DFT results

1. Ag5Au2Bi (space group Immm): r²SCAN absorptive part of the interband relative permittivity at 3 eV 5.5, absorptive part of the interband relative permittivity at 5 eV 4.7